{"compound": "Hf2Pd3Cu", "space_group": "No. 99", "method": "r²SCAN", "plasma frequency [eV]": 4.18, "rms Fermi velocity [×10⁵ m/s]": 6.12, "resistivity times mean free path [×10⁻¹⁶ Ω m²]": 17.8, "lowest plasma frequency [eV]": 3.45, "highest plasma frequency [eV]": 4.50, "resistivity times mean free path along best axis [×10⁻¹⁶ Ω m²]": 15.0}
{"compound": "CaCoRuP2", "space_group": "No. 119", "method": "r²SCAN", "plasma frequency [eV]": 4.22, "rms Fermi velocity [×10⁵ m/s]": 5.38, "resistivity times mean free path [×10⁻¹⁶ Ω m²]": 15.6, "lowest plasma frequency [eV]": 4.17, "highest plasma frequency [eV]": 4.24, "resistivity times mean free path along best axis [×10⁻¹⁶ Ω m²]": 15.4}
{"compound": "Fe8Sn", "space_group": "I4/mmm", "method": "r²SCAN", "plasma frequency [eV]": 5.25, "rms Fermi velocity [×10⁵ m/s]": 4.42, "resistivity times mean free path [×10⁻¹⁶ Ω m²]": 10.8, "lowest plasma frequency [eV]": 5.13, "highest plasma frequency [eV]": 5.50, "resistivity times mean free path along best axis [×10⁻¹⁶ Ω m²]": 9.32}
{"compound": "LaY2Rh", "space_group": "No. 62", "method": "r²SCAN", "plasma frequency [eV]": 1.77, "rms Fermi velocity [×10⁵ m/s]": 2.01, "resistivity times mean free path [×10⁻¹⁶ Ω m²]": 33.4, "lowest plasma frequency [eV]": 1.62, "highest plasma frequency [eV]": 2.00, "resistivity times mean free path along best axis [×10⁻¹⁶ Ω m²]": 26.7}
{"compound": "Ca2HfPt4Ga3", "space_group": "No. 115", "method": "r²SCAN", "plasma frequency [eV]": 2.88, "rms Fermi velocity [×10⁵ m/s]": 3.39, "resistivity times mean free path [×10⁻¹⁶ Ω m²]": 22.1, "lowest plasma frequency [eV]": 1.97, "highest plasma frequency [eV]": 3.24, "resistivity times mean free path along best axis [×10⁻¹⁶ Ω m²]": 17.0}
{"compound": "Ti8WSb2", "space_group": "No. 71", "method": "r²SCAN", "plasma frequency [eV]": 1.67, "rms Fermi velocity [×10⁵ m/s]": 1.81, "resistivity times mean free path [×10⁻¹⁶ Ω m²]": 35.1, "lowest plasma frequency [eV]": 1.09, "highest plasma frequency [eV]": 1.95, "resistivity times mean free path along best axis [×10⁻¹⁶ Ω m²]": 28.1}
{"compound": "Cu2SbBr6", "space_group": "No. 12", "method": "r2SCAN+U+rVV10", "plasma frequency [eV]": 0.96, "rms Fermi velocity [×10⁵ m/s]": 1.74, "resistivity times mean free path [×10⁻¹⁶ Ω m²]": 98.5, "lowest plasma frequency [eV]": 0.40, "highest plasma frequency [eV]": 1.32, "resistivity times mean free path along best axis [×10⁻¹⁶ Ω m²]": 51.1}
{"compound": "Sc2PdCu2", "space_group": "P4/mbm", "method": "r²SCAN", "plasma frequency [eV]": 4.22, "rms Fermi velocity [×10⁵ m/s]": 4.01, "resistivity times mean free path [×10⁻¹⁶ Ω m²]": 12.2, "lowest plasma frequency [eV]": 3.94, "highest plasma frequency [eV]": 4.35, "resistivity times mean free path along best axis [×10⁻¹⁶ Ω m²]": 11.9}
{"compound": "Zn2Ga3", "space_group": "No. 12", "method": "r²SCAN", "plasma frequency [eV]": 10.36, "rms Fermi velocity [×10⁵ m/s]": 14.4, "resistivity times mean free path [×10⁻¹⁶ Ω m²]": 7.09, "lowest plasma frequency [eV]": 9.60, "highest plasma frequency [eV]": 11.33, "resistivity times mean free path along best axis [×10⁻¹⁶ Ω m²]": 6.15}
{"compound": "Mg6In2Al", "space_group": "No. 189", "method": "r²SCAN", "plasma frequency [eV]": 6.24, "rms Fermi velocity [×10⁵ m/s]": 9.69, "resistivity times mean free path [×10⁻¹⁶ Ω m²]": 13.3, "lowest plasma frequency [eV]": 5.65, "highest plasma frequency [eV]": 7.27, "resistivity times mean free path along best axis [×10⁻¹⁶ Ω m²]": 10.2}
{"compound": "La6PSe5", "space_group": "No. 12", "method": "r2SCAN+rVV10", "plasma frequency [eV]": 4.00, "rms Fermi velocity [×10⁵ m/s]": 5.93, "resistivity times mean free path [×10⁻¹⁶ Ω m²]": 18.9, "lowest plasma frequency [eV]": 3.72, "highest plasma frequency [eV]": 4.23, "resistivity times mean free path along best axis [×10⁻¹⁶ Ω m²]": 17.4}
{"compound": "Ca6AgIn2", "space_group": "No. 136", "method": "r²SCAN", "plasma frequency [eV]": 1.76, "rms Fermi velocity [×10⁵ m/s]": 3.52, "resistivity times mean free path [×10⁻¹⁶ Ω m²]": 58.7, "lowest plasma frequency [eV]": 1.37, "highest plasma frequency [eV]": 1.92, "resistivity times mean free path along best axis [×10⁻¹⁶ Ω m²]": 51.9}
{"compound": "SrPtCuIn5", "space_group": "No. 44", "method": "r²SCAN", "plasma frequency [eV]": 4.57, "rms Fermi velocity [×10⁵ m/s]": 8.00, "resistivity times mean free path [×10⁻¹⁶ Ω m²]": 20.0, "lowest plasma frequency [eV]": 4.31, "highest plasma frequency [eV]": 5.06, "resistivity times mean free path along best axis [×10⁻¹⁶ Ω m²]": 16.3}
{"compound": "La2Cu5Ge3", "space_group": "Ibam", "method": "r²SCAN", "plasma frequency [eV]": 3.10, "rms Fermi velocity [×10⁵ m/s]": 3.68, "resistivity times mean free path [×10⁻¹⁶ Ω m²]": 20.8, "lowest plasma frequency [eV]": 3.03, "highest plasma frequency [eV]": 3.22, "resistivity times mean free path along best axis [×10⁻¹⁶ Ω m²]": 20.3}
{"compound": "NbPdCu4", "space_group": "No. 216", "method": "r²SCAN", "plasma frequency [eV]": 3.89, "rms Fermi velocity [×10⁵ m/s]": 3.19, "resistivity times mean free path [×10⁻¹⁶ Ω m²]": 10.7}
{"compound": "Ca2Pd6Zn9", "space_group": "No. 191", "method": "r²SCAN", "plasma frequency [eV]": 4.86, "rms Fermi velocity [×10⁵ m/s]": 7.31, "resistivity times mean free path [×10⁻¹⁶ Ω m²]": 16.5, "lowest plasma frequency [eV]": 3.65, "highest plasma frequency [eV]": 6.65, "resistivity times mean free path along best axis [×10⁻¹⁶ Ω m²]": 10.3}